Calculated properties

compound & space group & method & result \\
\hline
monoclinic intermetallic Rh$_3$Pt$_4$Cu$_2$ & No. 12 & r²SCAN & Rh 4d projected DOS at the Fermi level (states/eV per Rh atom) 1.81; Pt 5d projected DOS at the Fermi level (states/eV per Pt atom) 0.89; Cu 3d projected DOS at the Fermi level (states/eV per Cu atom) 0.39 \\
sulvanite-type Cu3TaS4 & P-43m & GW (G0W0 from r2SCAN) & quasiparticle weight at the valence band maximum 0.72; quasiparticle residue at the bottom of the conduction band 0.76 \\